1. SrLaRhRuO6 in Pm, double counting: fixed, bands: r2scan, kelvin: 600: r2SCAN+DMFT at 600 K with a fixed double counting resistivity's change with a tenth of the assumed scattering rate 6 %, paramagnet's power factor at 600 K by DMFT 0.2 μW/(cm K²), paramagnet's electronic thermal conductivity at 600 K by DMFT 0.7 W/(m K)
2. MnFeSi4 in P4/mmm: r2SCAN+DMFT at 600 K with a fixed double counting resistivity's change with a tenth of the assumed scattering rate 69 %